Computed values

| formula | symmetry | method | wavelength (dip in reflectance) [nm] | reflectance (dip in reflectance) [%] |
|---|---|---|---|---|
| Hf4 La1 N6 | #63 | DFT-r2SCAN | 700 | 10 |